Simulation summary

r²SCAN predicts that HfZr3N2(0001) surface [P-3m1, #164] has an E_vac − E_F of 4.36 eV.
r2SCAN with HSE06's shift predicts that a-Si75N25 (2.397 g/cc) (remark: a learned potential made the glass; this method failed a lab check: refractive index) has a refractive index at 633 nm of 3.463.
r²SCAN predicts that a-Si0.62Al0.23Ta0.15O1.68N0.187 (remark: a learned potential made the glass) has a formation energy per atom (ΔE_f) of -2.708 eV atom⁻¹.
r²SCAN predicts that LiErHg2(3 3 1) surface [Fm-3m, #225] has a surface energy of 0.96 J m⁻².
r²SCAN gives NdGaO3 [Pnma] (at 300 K) a frequency ω at which the normalized cumulative κ_L reaches 50% of 64 cm^-1 and a frequency ω at which the normalized cumulative κ_L reaches 90% of 232 cm^-1.
r²SCAN gives wurtzite-kesterite Ag2ZnSiS4 a largest principal value of the r2SCAN BTE lattice thermal conductivity tensor at 300 K of 0.63 W m⁻¹ K⁻¹, an isotopically pure average lattice thermal conductivity at 300 K (r2SCAN, BTE) of 0.61 W m⁻¹ K⁻¹, a Γ_4ph/Γ_total of heat-carrying phonons at 300 K (r2SCAN, BTE) of 26.2 %, a phonon mean free path at 50% cumulative lattice thermal conductivity at 300 K (BTE, r2SCAN) of 17.0 nm, a κ_L along a at 300 K (BTE, r2SCAN) of 0.62 W m⁻¹ K⁻¹ and a b-axis κ_l at T = 300 K obtained by solving the BTE with the r²SCAN functional of 0.61 W m⁻¹ K⁻¹.
r2SCAN+rVV10 predicts that a PdTe2 contact to 1L-GaTe has an ideal work of separation (unrelaxed) of 0.325 J m⁻², an interlayer distance of 3.19 Å, a work function Φ of the contact of 4.803 eV and a vacuum level with the sheet relative to that without it of -0.223 eV.
r²SCAN gives V2AlN [P6_3/mmc, #194] a ρλ along the worst axis of 42.5 ×10⁻¹⁶ Ω m².
r2SCAN+U gives CaTiVO5 [C2/c] a Weiss constant θ of 7.0 K.
r²SCAN gives ScSnH [P-6m2] a minimum scandium–hydrogen bond distance d_min of 1.96 Å and a minimum scandium–tin bond distance d_min of 3.14 Å.
r²SCAN predicts that Na2HgSiSSe3 [Cm, #8] (constrained to the Ag2HgSiSSe3 lattice) has an optical absorption threshold at 10 per micron of 2.200 eV, a reflectivity R(λ = 589 nm) of 25.95 %, a refractive index at 589 nm of 3.044, an imaginary part of the refractive index at 589 nm of 0.299, a refractive index at 193 nm of 2.211 and an imaginary part of the refractive index at 193 nm of 1.105.
r2SCAN+rVV10 with HSE06 band edges predicts that Fm-3m CaF2(110) on Pmc21 ScAlN2(110) [wurtzite (10-10)], fit 2 has a valence-band offset (film minus the substrate) of -5.10 eV and a conduction-band offset (film minus the substrate) of 0.187 eV.
MACE-MPA-0 (machine-learned potential) gives Ti3GaN [Cmcm] an average volume per atom of 13.8 Å³/atom.
r²SCAN gives BaMg6Zn2 [P4/mmm, #123] a density of states at the Fermi level of 0.49 per eV per atom.
r²SCAN predicts that La3Zn2Ge2 [Immm, #71] has a C44 of 31.8 GPa, a C55 of 39.6 GPa and a C66 of 54.5 GPa.
r²SCAN gives La2Pt6SiSb [Pmmn, #59] an average volume per atom of 20.9 Å³/atom.
HSE06+SOC gives p-type conduction in CaPb2UO6 [P2_1/c, #14] a Seebeck coefficient (1e+18 cm⁻³ doping, 300 K) of 580 μV K⁻¹, a Seebeck coefficient (1e+19 cm⁻³ doping, 300 K) of 384 μV K⁻¹, a Seebeck coefficient (1e+20 cm⁻³ doping, 300 K) of 200 μV K⁻¹ and a Seebeck coefficient (1e+21 cm⁻³ doping, 300 K) of 77 μV K⁻¹.
r2SCAN+rVV10 predicts that MnPt2Te6 [C2/m] has a d(log moment)/d(log volume) of 0.37 and a bulk modulus of 33.3 GPa.
r²SCAN predicts that La6RuGe2 [P-62m, #189] has a mean Bader effective charge Q_B of La of 0.98 e, a mean Bader effective charge Q_B of Ru of -2.06 e and a mean Bader effective charge Q_B of Ge of -1.90 e.
r²SCAN predicts that a neutral O-site vacancy (V_O) in PbAl4O7 [C2/c, #15] (O-rich limit) has a formation energy E_f of 6.18 eV.
r²SCAN gives RuCuP [F-43m, #216] (constrained to the RuPdP lattice) a mean nearest-neighbor separation of 2.408 Å and a ⟨d_NN⟩ (Cu site, 4-fold coordination) of 2.408 Å.
r²SCAN predicts that brownmillerite Sr2ScGaO5 has a √⟨u²⟩ per Cartesian component for Sr at 298 K of 0.085 Å, a √⟨u²⟩ per Cartesian component for Sc at 298 K of 0.070 Å, a √⟨u²⟩ per Cartesian component for Ga at 298 K of 0.069 Å and a √⟨u²⟩ per Cartesian component for O at 298 K of 0.091 Å.
HSE06 predicts that a substitutional N impurity at the O site (N_O) in anatase TiO2 (remark: the host may rearrange around N_O(+7); N_O(+7) may not be converged) has an E(5+/7+) - E_VBM of 1.42 eV and an E_CBM - E(5+/7+) of 2.22 eV.
r2SCAN with HSE06 band edges predicts that an Ag interstitial defect (Ag_i) in cubic Y2O3 (growth conditions giving the lowest defect formation energy) has a formation energy for E_F in the middle of the band gap of 3.51 eV.
HSE06 predicts that a substitutional F impurity at the Te site (F_Te) in Cd4TeSeS2 [I-42m, #121] has an E(0/+) - E_VBM of 1.57 eV and a donor ionization energy (0/+) of 0.02 eV.
PET-OMAD-S (machine-learned potential) predicts that ZrTa [P4/nmm] has a Voigt–Reuss–Hill shear modulus of 24.12 GPa, a VRH-averaged elastic modulus E of 67.19 GPa, an elastic constant C11 of 135.7 GPa, an elastic constant C12 of 99.21 GPa, an elastic constant C13 of 88.67 GPa and an elastic constant C33 of 121.2 GPa.
r²SCAN gives Sr on Hf's site next to Sr on Hf's site in HfZrO4 [Pc] (an ordered alloy) (remark: the host may rearrange around Sr_Hf–Sr_Hf(0)) an E(2-/0) - E_VBM of 0.56 eV.
rev-vdW-DF2 gives Ga3BP3Bi [Amm2, #38] a ΔH_f of -0.11 eV atom⁻¹.
r²SCAN predicts that Na2MgGeO4 [Pc, #7] has a ⟨V_Bader⟩(Na) of 8.9 Å^3, a ⟨V_Bader⟩(Mg) of 5.1 Å^3, a ⟨V_Bader⟩(Ge) of 8.1 Å^3 and a ⟨V_Bader⟩(O) of 18.9 Å^3.
r²SCAN predicts that WNi4 [I4/m, #87] has a lattice parameter a of 5.688 Å, a cell length c of 3.518 Å, a density of 12.21 g/cm^3, a mean nearest-neighbor separation of 2.510 Å, a minimum first-shell coordination distance d_min of Ni of 2.507 Å and a distance from Ni to its farthest first-shell neighbor of 2.552 Å. When WNi4 (I4/m) is measured, a = 5.74, c = 3.56 Å (D1a).
r²SCAN predicts that CePt2Zn3 [P6/mmm, #191] (remark: doubtful) has a ΔH_f of -0.74 eV atom⁻¹.
r²SCAN predicts that ferroelectric Sn2P2S6 has a band center of the strongest IR absorption of 591 cm^-1, an IR intensity of the most intense mode of 538 km/mol, a sum of infrared (IR) band intensities of 3928 km/mol and a largest ω_LO among the polar modes of 612 cm^-1.